HSE06 hybrid DFT gives the (110) InAl₅ surface (space group P4/mmm) (10.4 Å thin film) a calculated band gap of 0.0 eV.

HSE06 hybrid DFT gives Y₃Au₃Ag₃Al₂Ga (space group Imm2) (+3.6% [001] uniaxial strain) a density of states within about 0.4 eV of the Fermi energy of 0.304 states/eV per atom.

GGA-PBEsol gives Mg₆Cu₁₆Si₇ (space group Fm3̄m) a B_0 of 124 GPa.

r2SCAN, harmonic gives C54 TiSi₂ (space group Fddd) a softest optical mode frequency at the Γ point (r2SCAN, negative for an unstable mode) of 197 cm⁻¹, a maximum Γ-point phonon frequency ω_max (r²SCAN, no non-analytic term correction) of 442 cm⁻¹, a r2SCAN minimum phonon frequency ω_min over cell-doubling modes (< 0 if imaginary) of 125 cm⁻¹, a max. imag. phonon freq. (r2SCAN, listed as negative, 0 if none) of 0 cm⁻¹, a highest lattice vibrational frequency from the r2SCAN meta-GGA of 442 cm⁻¹ and an average phonon frequency (r2SCAN) of 281 cm⁻¹.

r2SCAN meta-GGA predicts that AgGa5S8 (space group P-42m) (remark: signs depend on the cell's orientation) has a r41^ion of 0.74 pm/V and a r63^ion of 0.25 pm/V.

r2SCAN meta-GGA gives Tl₂GaF₈ (space group C2/m) an ε″ (interband, 3 eV) of 0.00 and an ε″ (interband, 5 eV) of 1.8.

r2SCAN+rVV10 shifted to the HSE06 gap gives C14H12CuN6NiO2 (space group C2/c) a direct absorption edge (α = 1 μm⁻¹) of 4.73 eV, a calculated optical absorption onset relative to E_g of 0.89 eV, an optical absorption coefficient for vertical transitions at a wavelength of 589 nm of 0.00 per μm and a theoretical maximum power conversion efficiency of a 0.5 μm thick solar cell from direct absorption of 0.0 %.

r2SCAN+rVV10 gives C₁₂H₁₃N₃O₄ (space group Cc) an average Bader charge of C of 0.19 e, an average Bader charge of H of 0.19 e, an average Bader charge of O of -0.74 e and an average Bader charge of N of -0.61 e.

r2SCAN with HSE06 band edges predicts that an oxygen vacancy (V_O) in Na₈Ga₂O₇ (space group P2₁/c) (4e site (0.04, 0.65, 0.61)) (remark: further charges may be stable) has a (2+/+) thermodynamic transition level above the valence band edge of 1.96 eV, a (2+/+) thermodynamic transition level below the conduction band edge of 2.02 eV, a (+/0) thermodynamic transition level above the valence band edge of 2.57 eV and a (+/0) thermodynamic transition level below the conduction band edge of 1.41 eV.

r2SCAN + spin-orbit coupling predicts that free holes in Cu₂CdGeS₄ (space group I4̄2m) (remark: The undoped crystal's own electrons and holes change the coefficient by 10 μV/K or more up to 10¹⁹ per cm³ at 900 K, and the second set's often at heavier doping and lower temperature too. Those values hang on the gap, and on giving electrons and holes the same relaxation time. r2SCAN usually makes a gap too narrow. HSE06 gives these bands a gap of 1.60 eV) has a Seebeck coefficient (1e+18 cm⁻³ doping, 300 K) of 600 uV/K, a Seebeck coefficient (1e+19 cm⁻³ doping, 300 K) of 404 uV/K, a Seebeck coefficient (1e+20 cm⁻³ doping, 300 K) of 224 uV/K and a Seebeck coefficient (1e+21 cm⁻³ doping, 300 K) of 78 uV/K.

r2SCAN meta-GGA gives Sr₂Pd₃PtIn₄ (space group P4̄m2) a strontium electric field gradient (V_zz) of 0.59 ×10²¹ V/m², a η_Q(Sr) of 0.93, a magnitude of the Sr quadrupole coupling constant of 4.33 MHz and a position of the highest-frequency peak in the strontium NQR spectrum of 0.668 MHz.

r2SCAN meta-GGA predicts that Eu₂BrClF₂ (space group P4mm) (T/K = 300) has a median velocity of phonons carrying heat along the best-conducting direction of 1.5 km/s and a median τ of heat-carrying phonons along the κ_max direction of 6.4 ps.

r2SCAN meta-GGA gives PtIn₆Si₂O₉ (space group Fm3̄m) a V/N of 14 Å^3/atom.

r2SCAN+rVV10 predicts that K₉BiP₄S₁₆ (space group P2₁2₁2) has an average Bader charge of K of 0.83 e, an average Bader charge of Bi of 1.42 e, an average Bader charge of P of 1.63 e and an average Bader charge of S of -0.97 e.

MN12-SX gives Na6CrFeSi2C2O14 (space group Pm) (remark: not the ground state) a magnetization M of 0.3 Bohr magnetons per atom.

r2SCAN+rVV10 with HSE06 band edges predicts that a magnesium vacancy (V_Mg) in ordered Mg₀.₂₅Hg₀.₂₅Cd₀.₅Se (space group I4̄2m) (in the growth regime where the defect forms most readily) (remark: further charges may be stable) has a charge-state +4 formation energy (E_F at the VB maximum) of 1.21 eV, a charge-state +2 formation energy (E_F at the VB maximum) of 0.81 eV, a charge-state 0 formation energy (E_F at the VB maximum) of 1.68 eV and a charge-state -2 formation energy (E_F at the VB maximum) of 3.36 eV.

r2SCAN+rVV10 predicts that ordered In₀.₂Ga₀.₈I (space group Immm) has a CBM effective mass of 0.30 m₀.

r2SCAN meta-GGA gives Pd₁₄AuIn (space group Amm2) an average Bader charge of Pd of -0.05 e, an average Bader charge of Au of -0.27 e and an average Bader charge of In of 0.92 e.

r2SCAN meta-GGA predicts that ordered Hf₀.₇₅Zr₀.₂₅O₂ (space group P1̄) has an inverse volume compressibility of 190 GPa.

Boltzmann equation in PET-MAD, on a structure that the potential relaxed and DFT didn't gives LiO (space group P63/mmc) (temperature: 300) a MLIP-BTE fraction of phonon thermal conductivity arising from intermode tunneling at room temperature of 7.00 %, a relative contribution of four-phonon processes to the scattering of heat-carrying modes at room temperature, from the Boltzmann transport equation with a machine-learned potential of 17.0 %, a mean free path above which phonons carry half of the heat at room temperature (Boltzmann transport, machine-learned potential) of 6.8 nm, a lattice thermal conductivity κ_a at room temperature (Boltzmann transport, ML potential) of 8.04 W m-1 K-1, a lattice thermal conductivity along the b axis at room temperature from the Boltzmann transport equation with a machine-learning potential of 8.04 W m-1 K-1 and a c-axis lattice thermal conductivity at room temperature from the Boltzmann transport equation with a machine-learned potential of 6.43 W m-1 K-1.

r2SCAN meta-GGA predicts that Mg₈Pd₂Ag (space group Cm) has a silver electric field gradient (V_zz) of 4.23 ×10²¹ V/m² and a η_Q(Ag) of 0.32.

r2SCAN meta-GGA predicts that LuYSi₂O₇ (space group C2) has a C11 of 318 GPa, a C12 of 93.4 GPa, a C13 of 115 GPa, a C22 of 209 GPa, a C23 of 126 GPa and a C33 of 216 GPa.

HSE06 hybrid DFT predicts that Ba₂GeSe₄ (space group Ama2) (ε_biax = -2.4% in the (001) plane, all other strains zero) has a calculated band gap of 2.7 eV.

r2SCAN+rVV10 with HSE06 band edges gives a Sb(0001) coating on matlockite-type LaOBr(001) an electron barrier height of 1.76 eV.